Simulation summary

| formula | theory | remark | result |
|---|---|---|---|
| Fd-3m YPt2(100) on I4/mcm AgAuF4(100) | r2SCAN+rVV10 | this method failed a lab check: work of separation | work of separation 2.98 J/m² |
| cubic Si(100) on top of cubic PbSe(100) | r2SCAN+rVV10 | - | work of separation 0.99 J/m²; shortest distance across 2.29 Å; interface dipole 0.51 eV |
| trigonal Ta<sub>2</sub>C(10-10) on top of α-Bi<sub>2</sub>Ti<sub>4</sub>O<sub>11</sub>(100) | r2SCAN+rVV10 | this method failed a lab check: work of separation | work of separation 3.41 J/m² |
| Os(0001) on BeAl2O4(100) (olivine structure) | r2SCAN+rVV10 | this method failed a lab check: a work of adhesion's change between two substrates | work of separation 1.66 J/m²; work of adhesion (at most twice the metal's surface energy) 1.66 J/m²; contact angle 123 degrees |
| tetragonal YSi<sub>2</sub>(103) on top of rhombohedral YOF(0001) | r2SCAN+rVV10 | this method failed a lab check: work of separation | work of separation 0.56 J/m² |
| Fm-3m MgSe(100) on P4mm BaTiO3(100) | r2SCAN+rVV10 | - | work of separation 0.993 J/m²; shortest distance across 2.30 Å; interface dipole 0.225 eV |
| tetragonal Sn(100) on top of rock-salt HoS(100), lattice match 2 | r2SCAN+rVV10 | - | work of separation 1.17 J/m²; shortest distance across 3.14 Å; contact potential 1.77 eV |
| A15 Nb<sub>3</sub>Te(110) on top of fcc Cu(110), lattice match 4 | r2SCAN+rVV10 | - | work of separation 4.27 J/m²; shortest distance across 2.59 Å; contact potential -0.862 eV |
| P212121 As2O5(100) on P21/c NdS2(011) | r2SCAN+rVV10 | - | work of separation 2.07 J/m²; shortest distance across 2.14 Å; interface dipole 1.78 eV |
| cubic NaBr(100) on top of trigonal CaMg<sub>2</sub>Sb<sub>2</sub>(0001) | r2SCAN+rVV10 | - | work of separation 0.410 J/m²; shortest distance across 2.75 Å; interface dipole -0.912 eV |
| orthorhombic RbO(011) on top of rhombohedral Al<sub>2</sub>O<sub>3</sub>(01-12), lattice match 2 | r2SCAN+rVV10 | - | work of separation 0.346 J/m²; shortest distance across 2.81 Å; interface dipole -0.699 eV |
| Cmcm Hf3AlN(010) on Fm-3m BaS(100) | r2SCAN+rVV10 | this method failed a lab check: work of separation | work of separation 1.55 J/m² |
| hexagonal TaB<sub>2</sub>(10-11) on top of fluorite CaF<sub>2</sub>(110) | r2SCAN+rVV10 | this method failed a lab check: work of separation | work of separation 0.704 J/m² |
| trigonal BaMg<sub>2</sub>Bi<sub>2</sub>(10-11) on top of zinc-blende BeTe(110) | r2SCAN+rVV10 | - | work of separation 0.324 J/m²; shortest distance across 2.74 Å; interface dipole -0.314 eV |
| δ-NbN(100) on top of orthorhombic KAs(001) | r2SCAN+rVV10 | this method failed a lab check: work of separation | work of separation 0.492 J/m² |
| Bi(0001)/Al<sub>2</sub>O<sub>3</sub>(0001) (corundum type) | r2SCAN+rVV10 | this method failed a lab check: a work of adhesion's change between two substrates | work of separation 0.440 J/m²; work of adhesion (at most twice the metal's surface energy) 0.443 J/m² |
| Fm-3m K2Te(111) on R-3 MnTiO3(01-12) | r2SCAN+rVV10 | - | work of separation 0.494 J/m²; shortest distance across 2.49 Å; interface dipole -2.00 eV |
| fcc Ag(111) on top of orthorhombic Ca<sub>2</sub>Sn(001) | r2SCAN+rVV10 | this method failed a lab check: work of separation | work of separation 1.45 J/m² |
| P4/mmm MnGa(001) on F-43m AlP(100) | r2SCAN+rVV10 | this method failed a lab check: work of separation | work of separation 2.56 J/m² |
| tetragonal Mn<sub>3</sub>Ga(001) on top of L12 VIr<sub>3</sub>(100) | r2SCAN+rVV10 | - | work of separation 6.24 J/m²; shortest distance across 2.65 Å; contact potential -0.997 eV |
| tetragonal CuGaS<sub>2</sub>(110) on top of zinc-blende ZnTe(110) | r2SCAN+rVV10 | - | work of separation 0.325 J/m²; shortest distance across 2.39 Å; interface dipole 0.503 eV |
| P63/mmc Ru(0001) on P63/m Si3N4(10-10) | r2SCAN+rVV10 | this method failed a lab check: work of separation | work of separation 2.77 J/m² |
| R-3 NiTiO3(10-11) on Pca21 HfO2(100) | r2SCAN+rVV10 | - | work of separation 1.94 J/m²; shortest distance across 1.93 Å; interface dipole -1.18 eV |
| fcc Au(111) on top of cubic GaP(110), lattice match 3 | r2SCAN+rVV10 | this method failed a lab check: work of separation | work of separation 1.35 J/m² |
| orthorhombic Cr<sub>3</sub>C<sub>2</sub>(001) on top of fcc Ag(110) | r2SCAN+rVV10 | - | work of separation 2.64 J/m²; shortest distance across 2.43 Å; contact potential 0.527 eV |
| C2/m TaTe2(20-1) on R-3m B6O(0001) | r2SCAN+rVV10 | this method failed a lab check: work of separation | work of separation 0.92 J/m² |
| CuPd(110)/TiO<sub>2</sub>(101) (rutile type) | r2SCAN+rVV10 | this method failed a lab check: a work of adhesion's change between two substrates | work of separation 1.23 J/m²; work of adhesion (at most twice the metal's surface energy) 1.23 J/m²; contact angle 112 degrees |
| anti-ThCr2Si2-type Gd<sub>2</sub>BiO<sub>2</sub>(103) on top of orthorhombic NbB(010) | r2SCAN+rVV10 | - | work of separation 2.51 J/m²; shortest distance across 2.01 Å; contact potential -0.53 eV |
| pyrochlore Ca<sub>2</sub>Ta<sub>2</sub>O<sub>7</sub>(110) on top of TiO<sub>2</sub>(101) (I4<sub>1</sub>/amd) | r2SCAN+rVV10 | - | work of separation 1.08 J/m²; shortest distance across 1.95 Å; interface dipole -0.955 eV |
| Fm-3m RbF(100) on Pm-3m ScF3(100) | r2SCAN+rVV10 | - | work of separation 0.872 J/m²; shortest distance across 1.94 Å; interface dipole -2.13 eV |
| tetragonal AgInS<sub>2</sub>(101) on top of hexagonal MoSe<sub>2</sub>(0001) | r2SCAN+rVV10 | - | work of separation 0.27 J/m²; shortest distance across 3.09 Å; interface dipole 0.21 eV |
| Fm-3m Al(111) on C2/c LuNbO4(22-1), fit 3 | r2SCAN+rVV10 | this method failed a lab check: work of separation | work of separation 0.849 J/m² |